Task: estimate the r²SCAN result for TiCoAs₂ (P3̄m1).
Answer: conventional cell volume (Z = 1) 62.52 Å³